Simulation summary

At the the RPA on formation and cohesion (on r2SCAN's orbitals) level, tetragonal Ga2PRh4 [P4/mmm, No. 123] shows a RPA formation energy of -0.59 eV/atom and an E_coh (RPA) of 5.08 eV/atom. According to the RPA on formation and cohesion (on r2SCAN's orbitals), rhombohedral Al3SbTe3 [R3m, No. 160] has a RPA formation energy of -0.51 eV/atom and an E_coh (RPA) of 3.23 eV/atom. At the the RPA on formation and cohesion (on r2SCAN's orbitals) level, cubic GeHf3Pd4 [Im-3m, No. 229] shows a RPA formation energy of -0.44 eV/atom and an E_coh (RPA) of 5.09 eV/atom. According to the RPA on formation and cohesion (on r2SCAN's orbitals), orthorhombic IrOTi3 [Cmcm, No. 63] (remark: from hcp Ti) has a RPA formation energy of -1.51 eV/atom. At the the RPA on formation and cohesion (on r2SCAN's orbitals) level, chalcopyrite MgSiAs2 [I-42d] shows a RPA formation energy of -0.41 eV/atom. At the the RPA on formation and cohesion (on r2SCAN's orbitals) level, cubic CaIn2 [Fd-3m, No. 227] (remark: from fcc In) shows a RPA formation energy of -0.35 eV/atom.